At the r2SCAN+rVV10 level, K2Au2SnS4 (space group P-1) shows a shear elastic modulus of 9.6 GPa, a modulus of elasticity in tension of 25.3 GPa, a transverse contraction ratio of 0.32, a ρ_calc of 5.03 g/cc, a bulk modulus of 22.8 GPa and a universal anisotropy of 1.4. Experiment gives K2Au2SnS4 (P-1) a density of 4.941 g/cm³ (triclinic, X-ray density).
According to DFT-r2SCAN, hexagonal Ni6AlGaSi4 (space group P6/mmm, no. 191) has an atomic volume of 12.9 Å³ per atom.